Q: What does MS2 give for SrRu2Ga2 in I4/mmm?
A: The volume is 18.9 Å³/atom.

Task: estimate the GGA-PBEsol result for Ti2Sn2TeS3Se4 in P1.
Answer: volume 28.0 Å³/atom

Task: estimate the r²SCAN result for Zr2Pd2Cu2GaAl in P-4m2.
Answer: volume 15.8 Å³/atom

Q: What does optB88-vdW give for Pb2Mg3SnS6 in P3m1?
A: The volume is 22.4 Å³/atom.